ZrMo2O8 (space group C2/m), interstitial H / DD-RSH-CAM (remark: further charges may be stable) / zero phonon line (hole capture at charge 0) 4.31 eV / relaxation energy (hole capture at charge 0) 1.32 eV / mean phonon energy (hole capture at charge 0) 96 meV / lower bound on the Huang Rhys factor (hole capture at charge 0) 13.7 / classical barrier to nonradiative capture (hole capture at charge 0) 1.71 eV / emission peak if radiative (hole capture at charge 0) 3.00 eV
orthorhombic Cu4ZrHf2Si4 (space group Immm, no. 71) / r2SCAN meta-GGA / interband ε2 (0.5 eV) 39 / interband ε2 (0.75 eV) 23 / interband ε2 (1 eV) 20 / interband ε2 (1.25 eV) 20 / interband ε2 (1.5 eV) 17 / interband ε2 (2 eV) 19
monoclinic AmCa2Na3O6 (space group C2/m, no. 12) / HSE06 hybrid DFT / calculated band gap 2.97 eV
cubic Cr4AlCuS8 (space group F-43m, no. 216) / r2SCAN shifted to the HSE06 gap / refractive index at long wavelengths 2.89 / electronic permittivity 8.34 / refractive index at 589 nm 3.36 / onset of direct absorption at 1 per μm 2.25 eV / calculated onset above band gap 0.13 eV / onset of direct absorption at 10 per μm 2.58 eV
Ni1.5Mn1.5V2O8 (space group Cmce, no. 64), random alloy / r2SCAN+U / energy of formation -2.09 eV per atom
rhombohedral Co8TiZr3 (space group R3m, no. 160) / r2SCAN + SOC / spin magnetisation 0.58 T
orthorhombic ZrSi2 (space group Fddd, no. 70) / r2SCAN meta-GGA / elastic constant (C11) 305 GPa / elastic constant (C12) 29.8 GPa / elastic constant (C13) 79.0 GPa / elastic constant (C22) 266 GPa / elastic constant (C23) 31.9 GPa / elastic constant (C33) 365 GPa
R-3m MgB9N(0001) on Fd-3m Ge(100) / r2SCAN+rVV10 with HSE06 band edges / valence offset (film less substrate) -1.14 eV / conduction offset (film less substrate) 0.54 eV
trigonal CdBi2O6 (space group P321, no. 150) / r2SCAN meta-GGA / bulk over shear modulus 2.87 / longitudinal sound speed 4.62 km/s / transverse sound speed 2.25 km/s / mean sound speed 2.53 km/s / Debye temperature 313 K / minimum lattice thermal conductivity 0.88 W/(m K)
HfO2(111) [Fm-3m]/Mg3Nb6O11(0001) [P-3m1] interface / r2SCAN+rVV10 with HSE06 band edges / valence offset (film less substrate) -4.64 eV / conduction offset (film less substrate) -0.390 eV
orthorhombic Cd2Pd5Th (space group Pbam, no. 55) / r2SCAN meta-GGA / net moment 0.00 μB per atom
tetragonal Al8Mn4Ca (space group I4/mmm, no. 139), neutral missing manganese atom, 26-atom supercell, elemental reference states / r2SCAN meta-GGA (remark: doubtful: it includes the strain energy of another functional's geometry) / defect formation energy -0.59 eV